Computed values

According to r2SCAN, against HSE06's band edges, interstitial hydrogen in B6 Ba10 I1 K2 O18 Sb1 in I4/mcm has a formation energy of interstitial H⁺ with the Fermi level at the valence band maximum (H<sub>2</sub> gas reference) of 0.95 eV.